Crystal, Space group, Method, Result
Cd5SSeTe3, No. 160, LDA, cell volume (hexagonal axes) 911.9 Å³; number of atoms in the cell 30
CaZn2P2, No. 164, r2SCAN0, cell volume (Z = 1) 95.50 Å³
Zr2Sn3S5Se5, No. 156, PET-OMat-S+D3(BJ) (machine-learned potential), cell volume (15 atoms) 357.8 Å³
Sc3Al2As3Se3, No. 25, GGA-PBEsol, cell volume (Z = 1) 300.3 Å³; volume per atom 27.30 Å³
Ga2AlAsSb2, No. 44, PET-OMat-S+D3(BJ) (machine-learned potential), cell volume 321.4 Å³; number of formula units Z 2
Ba3OS2, P-3m1, r²SCAN, cell volume (6 atoms) 171.8 Å³; volume per atom 28.64 Å³
PdGeS4, No. 12, rVV10, cell volume (12 atoms) 237.1 Å³; volume per atom 19.76 Å³
Ge2W, I4/mmm, PET-OMat-S (machine-learned potential), cell volume (Z = 2) 92.68 Å³; volume per atom 15.45 Å³
HfZrGeSiO8, No. 82, GGA-PBEsol, cell volume 240.9 Å³; number of formula units Z 2
LaCo3Ga2, No. 191, r²SCAN, cell volume 279.7 Å³; number of formula units Z 3
K2Pd3PtSe6, No. 164, r2SCAN+rVV10, cell volume 299.6 Å³; number of atoms in the cell 12; volume per atom 24.97 Å³
Ca2InGa6, No. 164, r²SCAN, cell volume 186.3 Å³; number of formula units Z 1